H5NiTi4 in No. 115 by DFT (r2SCAN) -> magnetic moment 0.00 μB per atom
FeSb2O6 in P42/mnm by r²SCAN+U -> heat of formation -1.68 eV per atom